Compound  Space group  Theory  Result
AgCdY₄  P4/mmm  r²SCAN  volume of the conventional unit cell 168.9 Å³; number of atoms in the cell 6
FeB-type SiTi  -  PET-OMat-S (machine-learned potential)  volume of the conventional unit cell (Z = 4) 119.6 Å³; volume per atom 14.95 Å³
Gd12Mg3Al10Si6O48  R-3  r²SCAN  volume of the conventional unit cell (hexagonal axes, Z = 3) 2688 Å³; volume per atom 11.34 Å³
Co₃Fe₄Mn  Im-3m  PBEsol  volume of the conventional unit cell (Z = 2) 176.0 Å³
NiAgCo2  P4mm  EAM (force field)  volume of the conventional unit cell 51.39 Å³; number of formula units Z 1
MoO₆W  Pmm2  LDA  volume of the conventional unit cell 109.1 Å³; number of formula units Z 1; volume per atom 13.63 Å³
Al₂As₃Ga  Cm  GFN1-xTB (tight binding)  volume of the conventional unit cell 269.2 Å³; number of atoms in the cell 12
BaPdBr6  P312  rev-vdW-DF2  volume of the conventional unit cell 299.0 Å³; number of formula units Z 1
AuCa₂N  Cmcm  r²SCAN  volume of the conventional unit cell (Z = 4) 316.3 Å³
AuGaZn  F-43m  MACE-MPA-0 (machine-learned potential)  volume of the conventional unit cell (12 atoms) 231.3 Å³
CTaV  Cm  PBEsol  volume of the conventional unit cell (Z = 6) 219.3 Å³; volume per atom 12.18 Å³
In3Sc2N5  C2/m  r²SCAN  volume of the conventional unit cell 244.2 Å³; number of formula units Z 2
α-cristobalite GeO₂  P4₁2₁2  PET-OMAD-S (machine-learned potential)  volume of the conventional unit cell (12 atoms) 177.9 Å³
AlLiSi₃  Pnma  r²SCAN  volume of the conventional unit cell 372.8 Å³; number of formula units Z 4
Ga₃InP₄  Cm  PBEsol  volume of the conventional unit cell 340.9 Å³; number of formula units Z 2
Pb4S3Se  Pmmm  PBEsol  volume of the conventional unit cell 211.3 Å³; number of formula units Z 1
C₄HfTa₃  Pm-3m  PBE  volume of the conventional unit cell 92.25 Å³; number of formula units Z 1
MgRu₂Te₅  Imm2  r2SCAN+rVV10  volume of the conventional unit cell (16 atoms) 381.8 Å³
BPt₂  P6₃/mmc  r²SCAN  volume of the conventional unit cell 76.75 Å³; number of atoms in the cell 6; volume per atom 12.79 Å³
HfPt₂Zr₂  P4/mbm  r²SCAN  volume of the conventional unit cell (10 atoms) 197.4 Å³; volume per atom 19.74 Å³
ISbTe  Pnma  r2SCAN+D4  volume of the conventional unit cell 433.8 Å³; number of formula units Z 4; volume per atom 36.15 Å³
O₃SrZr  P4mm  PBEsol  volume of the conventional unit cell 71.00 Å³; number of formula units Z 1; volume per atom 14.20 Å³
Heusler Co₂FeGe  Fm-3m  r²SCAN  volume of the conventional unit cell (16 atoms) 185.4 Å³
Sc4BS3  Cmmm  r2SCAN+rVV10  volume of the conventional unit cell (16 atoms) 272.3 Å³